Computed values

According to r2SCAN, CaRh<sub>4</sub>Si<sub>2</sub> (#136) has an energy above the ground-state hull of 92 meV per atom, a cohesive energy per atom of 5.52 eV per atom, a density of states at the Fermi energy of 0.79 per eV per atom, a band-structure Sommerfeld coefficient γ<sub>band</sub> of 13.09 mJ/(mol K²) and a ρ<sub>calc</sub> of 7.80 g/cc. According to r2SCAN, Zn2GaAl9 (P4/mmm) has an energy above the ground-state hull of 46 meV per atom, a cohesive energy per atom of 3.13 eV per atom, a density of states at the Fermi energy of 0.32 per eV per atom, a band-structure Sommerfeld coefficient γ<sub>band</sub> of 9.1 mJ/(mol K²) and a ρ<sub>calc</sub> of 3.89 g/cc. At the r2SCAN level, Ti<sub>6</sub>Co<sub>7</sub> (#166) shows an energy above the ground-state hull of 152 meV per atom, a cohesive energy per atom of 4.93 eV per atom, a density of states at the Fermi energy of 0.85 per eV per atom, a band-structure Sommerfeld coefficient γ<sub>band</sub> of 26.0 mJ/(mol K²) and a ρ<sub>calc</sub> of 6.83 g/cc. According to r2SCAN, AgCrO4 (Cmcm) has an energy above the ground-state hull of 53 meV per atom, a cohesive energy per atom of 4.17 eV per atom, a density of states at the Fermi energy of 0.07 per eV per atom, a band-structure Sommerfeld coefficient γ<sub>band</sub> of 0.96 mJ/(mol K²) and a ρ<sub>calc</sub> of 4.43 g/cc. At the r²SCAN+rVV10 level, AuMo6Se6 (C2/m) shows an energy above the ground-state hull of 117 meV per atom, a cohesive energy per atom of 4.72 eV per atom, a density of states at the Fermi energy of 0.38 per eV per atom, a band-structure Sommerfeld coefficient γ<sub>band</sub> of 11.6 mJ/(mol K²), a ρ<sub>calc</sub> of 7.35 g/cc and an energy of formation including the spin-orbit interaction of -0.399 eV per atom. According to r2SCAN, PdAu<sub>6</sub>In<sub>2</sub> (#12) has an energy above the ground-state hull of 4 meV per atom, a cohesive energy per atom of 3.47 eV per atom, a density of states at the Fermi energy of 0.29 per eV per atom, a band-structure Sommerfeld coefficient γ<sub>band</sub> of 6.12 mJ/(mol K²), a ρ<sub>calc</sub> of 15.65 g/cc and an energy of formation including the spin-orbit interaction of -0.199 eV per atom. According to r2SCAN, Mg2PdSn (P4/mmm) has an energy above the ground-state hull of 68 meV per atom, a cohesive energy per atom of 3.11 eV per atom, a density of states at the Fermi energy of 0.30 per eV per atom, a band-structure Sommerfeld coefficient γ<sub>band</sub> of 2.84 mJ/(mol K²), a ρ<sub>calc</sub> of 5.86 g/cc and an energy of formation including the spin-orbit interaction of -0.414 eV per atom. At the r2SCAN level, Ti<sub>4</sub>Ni<sub>3</sub>Zn<sub>2</sub> (#12) shows an energy above the ground-state hull of 87 meV per atom, a cohesive energy per atom of 4.24 eV per atom, a density of states at the Fermi energy of 0.78 per eV per atom, a band-structure Sommerfeld coefficient γ<sub>band</sub> of 16.56 mJ/(mol K²) and a ρ<sub>calc</sub> of 6.72 g/cc. According to r2SCAN, Sr3Ca2Cu (Immm) has an energy above the ground-state hull of 87 meV per atom, a cohesive energy per atom of 2.20 eV per atom, a density of states at the Fermi energy of 0.83 per eV per atom, a band-structure Sommerfeld coefficient γ<sub>band</sub> of 11.76 mJ/(mol K²) and a ρ<sub>calc</sub> of 2.54 g/cc. According to r2SCAN, Ca<sub>8</sub>Rh<sub>2</sub>Pt (#8) has an energy above the ground-state hull of 74 meV per atom, a cohesive energy per atom of 3.40 eV per atom, a density of states at the Fermi energy of 0.62 per eV per atom, a band-structure Sommerfeld coefficient γ<sub>band</sub> of 16.2 mJ/(mol K²), a ρ<sub>calc</sub> of 3.71 g/cc and an energy of formation including the spin-orbit interaction of -0.365 eV per atom. According to r2SCAN, Ni<sub>5</sub>Pt<sub>6</sub>Sb (#71) has an energy above the ground-state hull of 41 meV per atom, a cohesive energy per atom of 5.13 eV per atom, a density of states at the Fermi energy of 0.80 per eV per atom, a band-structure Sommerfeld coefficient γ<sub>band</sub> of 22.4 mJ/(mol K²), a ρ<sub>calc</sub> of 15.79 g/cc and an energy of formation including the spin-orbit interaction of -0.124 eV per atom. At the r2SCAN level, Ba<sub>2</sub>Cu<sub>15</sub>Zn<sub>2</sub> (#166) shows an energy above the ground-state hull of 71 meV per atom, a cohesive energy per atom of 3.43 eV per atom, a density of states at the Fermi energy of 0.34 per eV per atom, a band-structure Sommerfeld coefficient γ<sub>band</sub> of 15.0 mJ/(mol K²) and a ρ<sub>calc</sub> of 7.94 g/cc. At the r2SCAN level, Y<sub>2</sub>Fe<sub>4</sub>RhB<sub>4</sub> (#69) shows an energy above the ground-state hull of 72 meV per atom, a cohesive energy per atom of 5.60 eV per atom, a density of states at the Fermi energy of 0.38 per eV per atom, a band-structure Sommerfeld coefficient γ<sub>band</sub> of 10.0 mJ/(mol K²) and a ρ<sub>calc</sub> of 6.81 g/cc. At the r²SCAN+rVV10 level, KBeCrTe3 (Cmcm) shows an energy above the ground-state hull of 33 meV per atom, a cohesive energy per atom of 3.34 eV per atom, a density of states at the Fermi energy of 0.14 per eV per atom, a band-structure Sommerfeld coefficient γ<sub>band</sub> of 1.98 mJ/(mol K²), a ρ<sub>calc</sub> of 4.89 g/cc and an energy of formation including the spin-orbit interaction of -0.655 eV per atom. At the r2SCAN level, Hf<sub>3</sub>NiRhAuAl<sub>3</sub> (#174) shows an energy above the ground-state hull of 1 meV per atom, a cohesive energy per atom of 5.58 eV per atom, a density of states at the Fermi energy of 0.22 per eV per atom, a band-structure Sommerfeld coefficient γ<sub>band</sub> of 4.68 mJ/(mol K²), a ρ<sub>calc</sub> of 10.69 g/cc and an energy of formation including the spin-orbit interaction of -0.780 eV per atom. At the r2SCAN level, Sc<sub>15</sub>Si<sub>9</sub>C (#186) shows an energy above the ground-state hull of 0.0 meV per atom, a cohesive energy per atom of 5.23 eV per atom, a density of states at the Fermi energy of 0.57 per eV per atom, a band-structure Sommerfeld coefficient γ<sub>band</sub> of 33.5 mJ/(mol K²) and a ρ<sub>calc</sub> of 3.29 g/cc. According to r2SCAN, Mn<sub>2</sub>Co<sub>4</sub>GaSi (#166) has an energy above the ground-state hull of 0.0 meV per atom, a cohesive energy per atom of 4.47 eV per atom, a density of states at the Fermi energy of 0.40 per eV per atom, a band-structure Sommerfeld coefficient γ<sub>band</sub> of 7.44 mJ/(mol K²) and a ρ<sub>calc</sub> of 8.27 g/cc. According to r²SCAN+U+rVV10, Rb3Mn2I8 (R-3m) has an energy above the ground-state hull of 82 meV per atom, a density of states at the Fermi energy of 0.53 per eV per atom, a band-structure Sommerfeld coefficient γ<sub>band</sub> of 16.1 mJ/(mol K²), a ρ<sub>calc</sub> of 4.02 g/cc and an energy of formation including the spin-orbit interaction of -1.104 eV per atom. According to r2SCAN, Mg<sub>8</sub>Au<sub>2</sub>Ga<sub>3</sub> (#65) has an energy above the ground-state hull of 57 meV per atom, a cohesive energy per atom of 2.51 eV per atom, a density of states at the Fermi energy of 0.33 per eV per atom, a band-structure Sommerfeld coefficient γ<sub>band</sub> of 10.1 mJ/(mol K²), a ρ<sub>calc</sub> of 4.89 g/cc and an energy of formation including the spin-orbit interaction of -0.285 eV per atom. At the r2SCAN level, WMn<sub>2</sub> (#194) shows an energy above the ground-state hull of 104 meV per atom, a cohesive energy per atom of 4.70 eV per atom, a density of states at the Fermi energy of 0.68 per eV per atom, a band-structure Sommerfeld coefficient γ<sub>band</sub> of 4.80 mJ/(mol K²), a ρ<sub>calc</sub> of 12.35 g/cc and an energy of formation including the spin-orbit interaction of 0.110 eV per atom. At the r2SCAN level, Ta<sub>5</sub>Cr<sub>4</sub>Fe (#123) shows an energy above the ground-state hull of 66 meV per atom, a cohesive energy per atom of 5.80 eV per atom, a density of states at the Fermi energy of 0.64 per eV per atom, a band-structure Sommerfeld coefficient γ<sub>band</sub> of 15.0 mJ/(mol K²), a ρ<sub>calc</sub> of 13.21 g/cc and an energy of formation including the spin-orbit interaction of 0.030 eV per atom. According to r2SCAN, Eu<sub>3</sub>SiO<sub>6</sub> (#36) has an energy above the ground-state hull of 0.0 meV per atom, a cohesive energy per atom of 6.12 eV per atom, a density of states at the Fermi energy of 0.99 per eV per atom, a band-structure Sommerfeld coefficient γ<sub>band</sub> of 23.2 mJ/(mol K²) and a ρ<sub>calc</sub> of 6.74 g/cc. According to r2SCAN, Rh<sub>3</sub>PtSn (#2) has an energy above the ground-state hull of 56 meV per atom, a cohesive energy per atom of 5.27 eV per atom, a density of states at the Fermi energy of 0.95 per eV per atom, a band-structure Sommerfeld coefficient γ<sub>band</sub> of 11.15 mJ/(mol K²), a ρ<sub>calc</sub> of 13.6 g/cc and an energy of formation including the spin-orbit interaction of -0.211 eV per atom. At the r2SCAN level, TiVMo<sub>2</sub> (#216) shows an energy above the ground-state hull of 52 meV per atom, a cohesive energy per atom of 5.23 eV per atom, a density of states at the Fermi energy of 0.88 per eV per atom, a band-structure Sommerfeld coefficient γ<sub>band</sub> of 8.32 mJ/(mol K²) and a ρ<sub>calc</sub> of 7.88 g/cc.